Computed values

formula; symmetry; theory; remark; ratio of bulk modulus to shear modulus; longitudinal sound velocity [km/s]; sound velocity vT (shear mode) [km/s]; average elastic wave velocity vm [km/s]; Debye temperature [K]; minimum lattice thermal conductivity κ_min [W/mK]
spinel ZnFeCrO4; Imma, No. 74; r2SCAN+U; -; 2.50; 7.41; 3.79; 4.24; 576; 1.7
Hf2Co2Ga; Immm, No. 71; r²SCAN; metallic, and in good metals electrons carry most of the heat; 2.50; 4.54; 2.32; 2.60; 310; 0.82
Bi2Se2S; Immm, No. 71; r2SCAN+rVV10; -; 1.78; 2.98; 1.69; 1.88; 182; 0.37
Ti6VIr5; Cmmm, No. 65; r²SCAN; metallic, and in good metals electrons carry most of the heat; 2.62; 5.33; 2.68; 3.01; 365; 0.99
Ca3UO6; P21/c, No. 14; r²SCAN; -; 2.13; 5.85; 3.14; 3.51; 432; 1.2
CaFeO(AsO4); P212121, No. 19; r2SCAN+U; -; 1.66; 5.86; 3.38; 3.75; 481; 1.3
Ti5CuGa3; P63/mcm, No. 193; r²SCAN; metallic, and in good metals electrons carry most of the heat; 1.61; 6.12; 3.57; 3.96; 472; 1.2
Zr3Zn3Ga; Imm2; r²SCAN; metallic, and in good metals electrons carry most of the heat; 1.64; 5.41; 3.14; 3.48; 395; 0.94